DFT results

Within r²SCAN, PdCuZn₃ (Pnma, #62) is found to have a CIELAB lightness L* of 85, an a* value of 9, a CIE b* of 17 and a C* of 19. Within r²SCAN, BaPt2Cd (R-3m) is found to have a minimum optical phonon frequency ω_min at the Γ point (imaginary modes negative) of 47.12 cm-1. Ca2Tl2N (P-3m1) was studied in r²SCAN, where its Ca 3d PDOS at E_F (states/eV/Ca atom) equals 0.098, its Tl 6s PDOS at E_F (states/eV/Tl atom) equals 0.077, its Tl 6p PDOS at E_F (states/eV/Tl atom) equals 0.50 and its N 2p PDOS at E_F (states/eV/N atom) equals 0.066. Within r2SCAN+rVV10, cubic Al(100)/cubic Nb₃Te(100), fit 3 is found to have a separation work of 3.39 J m-2, a shortest interatomic distance across the interface of 2.72 Å and a contact potential of 0.562 eV. Within r²SCAN, SrLa (P2/c, #13) is found to have a magnetization M of 0.00 μ_B/atom. Y2IrO6 (P42/mnm) was studied in r²SCAN, where its Neel temperature equals 58 K, its T_ord (mean field) equals 137 K, its paramagnetic Curie–Weiss temperature equals -219 K, its spin-wave bandwidth equals 31 meV and its maximum magnon velocity v_max equals 16 km/s. Within r²SCAN, a neutral N vacancy in Zr6ON (R32) (N-rich) is found to have an E_form of 4.13 eV. Within r²SCAN, Ba2Ag3In5 (P-4m2) is found to have a shear modulus μ of 13.4 GPa, an E of 36.7 GPa, a Poisson's ratio of 0.37, a volumetric mass density of 6.97 g/cc and a bulk modulus B of 46.1 GPa. Al₂W₅ (R3̄m, #166) was studied in PBEsol, where its minimum optical phonon frequency ω_min at the Γ point (imaginary modes negative) equals 102.7 cm-1. Within r2SCAN+rVV10, the (201) NaSi surface (C2/c, #15) is found to have a γ_surf of 0.43 J m-2. Li₄OsH₆ (R3̄c, #167) (at 300 K) was studied in r²SCAN, where its wavenumber below which modes carry 50% of the heat in a polycrystal with 100 nm grains equals 66 cm-1 and its wavenumber below which modes carry 90% of the heat in a polycrystal with 100 nm grains equals 187 cm-1. Within SG4, NaIrTe2 (P-3m1) is found to have a reciprocal of the direction-averaged inverse hole effective mass of 0.467 m_0, a Hill shear modulus of 27.49 GPa, a VRH-averaged elastic modulus E of 69.72 GPa, a C11 of 124.8 GPa and a C12 of 42.18 GPa.